DFT results

In3AsSe6 in P-1
functional: derived from AMSET without the carriers' screening of phonons (r2SCAN's bands fitted to HSE06's, with spin-orbit coupling), and from the phonons' Boltzmann equation (r2SCAN+rVV10)
n-type zT_max at 600 K with κ<sub>lat</sub> extrapolated from 300 K: 0.54

Ba<sub>2</sub>ZnAs<sub>2</sub> in Ibam
functional: derived from AMSET without the carriers' screening of phonons (r2SCAN's bands fitted to HSE06's, with spin-orbit coupling), and from the phonons' Boltzmann equation (r2SCAN)
n-type zT_max at 600 K with κ<sub>lat</sub> extrapolated from 300 K: 0.3581